First-principles data

1. Ac2C2I (space group C2/c, No. 15): r2SCAN+rVV10 Drude plasma frequency 2.63 eV, RMS Fermi velocity 4.36 ×10⁵ m/s, figure of merit ρ_0λ 42.9 ×10⁻¹⁶ Ω m², minimum plasma energy ħω_p 0.53 eV, largest principal plasma frequency 4.04 eV, product of bulk resistivity and mean free path (ρ_0λ) along the optimal axis 21.0 ×10⁻¹⁶ Ω m²
2. YCuAs2 (space group I4/mmm): r2SCAN meta-GGA Drude plasma frequency 5.33 eV, RMS Fermi velocity 10.9 ×10⁵ m/s, figure of merit ρ_0λ 21.2 ×10⁻¹⁶ Ω m², minimum plasma energy ħω_p 1.20 eV, largest principal plasma frequency 6.47 eV, product of bulk resistivity and mean free path (ρ_0λ) along the optimal axis 14.5 ×10⁻¹⁶ Ω m²
3. YPdIn3 (space group Pnma, No. 62): r2SCAN meta-GGA Drude plasma frequency 3.65 eV, RMS Fermi velocity 5.41 ×10⁵ m/s, figure of merit ρ_0λ 20.8 ×10⁻¹⁶ Ω m², minimum plasma energy ħω_p 2.34 eV, largest principal plasma frequency 4.98 eV, product of bulk resistivity and mean free path (ρ_0λ) along the optimal axis 11.6 ×10⁻¹⁶ Ω m²
4. Sc5Ag (space group Cm, No. 8): r2SCAN meta-GGA Drude plasma frequency 1.50 eV, RMS Fermi velocity 1.73 ×10⁵ m/s, minimum plasma energy ħω_p 0.72 eV, largest principal plasma frequency 2.32 eV
5. CaYRu2Si2 (space group P4mm, No. 99): r2SCAN meta-GGA Drude plasma frequency 2.84 eV, RMS Fermi velocity 3.39 ×10⁵ m/s, figure of merit ρ_0λ 21.5 ×10⁻¹⁶ Ω m², minimum plasma energy ħω_p 2.17 eV, largest principal plasma frequency 3.12 eV, product of bulk resistivity and mean free path (ρ_0λ) along the optimal axis 18.4 ×10⁻¹⁶ Ω m²
6. ZrPd2Zn (space group Pmmn, No. 59): r2SCAN meta-GGA Drude plasma frequency 4.10 eV, RMS Fermi velocity 4.53 ×10⁵ m/s, figure of merit ρ_0λ 14.6 ×10⁻¹⁶ Ω m², minimum plasma energy ħω_p 3.91 eV, largest principal plasma frequency 4.21 eV, product of bulk resistivity and mean free path (ρ_0λ) along the optimal axis 13.7 ×10⁻¹⁶ Ω m²
7. La2Ag2In (space group Cmmm): r2SCAN meta-GGA Drude plasma frequency 3.50 eV, RMS Fermi velocity 4.10 ×10⁵ m/s, figure of merit ρ_0λ 18.4 ×10⁻¹⁶ Ω m², minimum plasma energy ħω_p 3.04 eV, largest principal plasma frequency 4.07 eV, product of bulk resistivity and mean free path (ρ_0λ) along the optimal axis 13.8 ×10⁻¹⁶ Ω m²
8. Sr2Pd3Si2 (space group C2/m, No. 12): r2SCAN meta-GGA Drude plasma frequency 3.27 eV, RMS Fermi velocity 6.22 ×10⁵ m/s, figure of merit ρ_0λ 31.5 ×10⁻¹⁶ Ω m², minimum plasma energy ħω_p 0.84 eV, largest principal plasma frequency 5.13 eV, product of bulk resistivity and mean free path (ρ_0λ) along the optimal axis 13.2 ×10⁻¹⁶ Ω m²
9. Y3Ir2Sn3 (space group Cmcm, No. 63): r2SCAN meta-GGA Drude plasma frequency 2.93 eV, RMS Fermi velocity 3.91 ×10⁵ m/s, figure of merit ρ_0λ 24.2 ×10⁻¹⁶ Ω m², minimum plasma energy ħω_p 2.27 eV, largest principal plasma frequency 3.80 eV, product of bulk resistivity and mean free path (ρ_0λ) along the optimal axis 16.6 ×10⁻¹⁶ Ω m²
10. ScMgIn (space group P63/mmc): r2SCAN meta-GGA Drude plasma frequency 3.03 eV, RMS Fermi velocity 6.38 ×10⁵ m/s, figure of merit ρ_0λ 35.9 ×10⁻¹⁶ Ω m², minimum plasma energy ħω_p 2.73 eV, largest principal plasma frequency 3.57 eV, product of bulk resistivity and mean free path (ρ_0λ) along the optimal axis 26.8 ×10⁻¹⁶ Ω m²
11. RaAs3 (space group C2/m, No. 12): r2SCAN+rVV10 Drude plasma frequency 0.55 eV, RMS Fermi velocity 2.96 ×10⁵ m/s, figure of merit ρ_0λ 514 ×10⁻¹⁶ Ω m², minimum plasma energy ħω_p 0.31 eV, largest principal plasma frequency 0.77 eV, product of bulk resistivity and mean free path (ρ_0λ) along the optimal axis 284 ×10⁻¹⁶ Ω m²
12. LiBa5Nb4O15 (space group R-3m, No. 166): r2SCAN meta-GGA Drude plasma frequency 1.46 eV, RMS Fermi velocity 3.37 ×10⁵ m/s, figure of merit ρ_0λ 80.8 ×10⁻¹⁶ Ω m², minimum plasma energy ħω_p 0.31 eV, largest principal plasma frequency 1.77 eV, product of bulk resistivity and mean free path (ρ_0λ) along the optimal axis 55.1 ×10⁻¹⁶ Ω m²